DFT results

Formula, Space group, Functional, Result
monoclinic Al4GaInSbAs5, Cm, PET-OMAD-S (machine-learned potential), unit cell volume 593.5 Å³; number of formula units Z 2
rhombohedral VBa3LiO6, R-3c, PBE+U, conventional cell volume (hexagonal axes) 1020 Å³; number of atoms in the cell 66
monoclinic TaTi2CrN4, P2/m, SevenNet-0 (machine-learned potential), cell volume 78.10 Å³; number of atoms in the cell 8
KNbO3, P4mm, DFT (LDA), cell volume 62.19 Å³; number of formula units Z 1